Calculated properties

## Ba6Al5N [R-3c]
r²SCAN results
Ba 5d projected DOS at the Fermi level (states/eV per Ba atom): 0.60
Al 3p projected DOS at the Fermi level (states/eV per Al atom): 0.42
N 2p projected DOS at the Fermi level (states/eV per N atom): 0.079

## YPd5As [P4/mmm]
r²SCAN results
average interband dielectric loss factor ε″ over the 800–2500 nm band: 25

## AlTiPt6 [P4/mmm]
SevenNet-0 (machine-learned potential) results
Voigt–Reuss–Hill shear modulus: 50.83 GPa
Young's modulus E in the Hill approximation: 141.4 GPa
stiffness matrix element C11: 275.6 GPa
stiffness matrix element C12: 186.0 GPa
stiffness matrix element C13: 183.4 GPa
stiffness matrix element C33: 281.7 GPa

## SrZrN2 [P4/nmm]
r²SCAN results
nearest-neighbour bond length d(Zr–N): 2.01 angstrom
nearest-neighbour bond length d(Sr–N): 2.52 angstrom

## Ag2HgI4 [P-42m], Sr on Ag's site
r2SCAN+rVV10 with HSE06 band edges results
ZPL energy for hole capture by the 0 charge state: 1.15 eV
relaxation energy for hole capture in charge state 0: 0.34 eV
luminescence band maximum for radiative capture of a hole by the defect with charge 0: 0.81 eV
emission linewidth at 300 K for hole capture by the 0 charge state: 0.31 eV

## ScZrGe2 [P2/c]
r²SCAN results
intraband plasma frequency: 2.11 eV
square root of the mean-square Fermi velocity: 3.33 ×10⁵ m/s
resistivity–mean free path product (ρλ): 39.6 ×10⁻¹⁶ Ω m²
ω_p,min: 2.04 eV
plasma frequency along the direction where it is highest: 2.21 eV
electrical resistivity times electron mean free path (ρ·λ) for transport along the best axis: 35.0 ×10⁻¹⁶ Ω m²

## Li4UO5 [I4/m], oxygen vacancy, Wyckoff site 8h, x = 0.09, y = 0.71, z = 0, growth conditions giving the lowest defect formation energy
r2SCAN with HSE06 band edges results
charge-state +2 formation energy (E_F at the VB maximum): -3.45 eV
charge-state +1 formation energy (E_F at the VB maximum): -1.35 eV

## SrCa2Pd [Cmcm]
r²SCAN results
Sr 4d projected DOS at the Fermi level (states/eV per Sr atom): 0.57
Ca 3d projected DOS at the Fermi level (states/eV per Ca atom): 0.34
Pd 4d projected DOS at the Fermi level (states/eV per Pd atom): 0.065

## CaMg2Pd2 [I4/mmm]
r²SCAN results
formation energy: -0.6 eV per atom

## ZnPt2AuO6 [Cmmm], (021) surface, ending in 2 O over O
r²SCAN results
specific surface energy: 0.8 J/m2

## LaPuNBr3 [C2/m]
r2SCAN+rVV10 results
density of states effective mass for electrons: 22 m₀
300 K effective density of conduction-band states N_C: 2.5e+21 cm⁻³
separation between the lowest conduction band and the next one of the same spin: 0.00 eV
hole DOS effective mass: 21 m₀
N_V (300 K): 2.5e+21 cm⁻³
VB1–VB2 splitting in the spin channel of the VBM: 0.13 eV

## Ca2In [I4/mmm]
r2SCAN+rVV10 results
remark: doubtful: it includes the strain energy of another functional's geometry
ΔE (vs. P-62m phase): 46.82 meV atom⁻¹

## Ga2O3 [Pbcn], calculated at 300 K
r²SCAN results
50% thermal conductivity accumulation frequency: 89 1/cm
90% thermal conductivity accumulation frequency: 242 1/cm

## LiErIn2Cl6 [P21/c]
r2SCAN+rVV10 results
effective mass m_n* for electrons 7° away from the a axis: 0.57 m₀
effective mass of electrons along the crystallographic b axis: 0.65 m₀
effective electron mass at 7° to the ab-plane normal: 0.89 m₀

## Ir8Pt8BeSi7 [F-43m], (110) slab
r²SCAN results
specific surface energy: 2.1 J/m2

## CaMnRuO6 [P312]
r2SCAN+U results
mean phonon frequency: 365 1/cm
equivalent Debye temperature for the first phonon frequency moment: 699 K
zero-point energy (ZPE): 67.8 meV atom⁻¹
c_V(298 K): 0.582 J/(g K)